Calculated properties

Compound; Symmetry; Method; Spin polarisation at the Fermi level [%]
Al2MgCa6; Immm; r²SCAN; -13
Ru3Ba6O14; P3; r²SCAN; -100
PuCu2Cs2O6; R-3m; r²SCAN; 100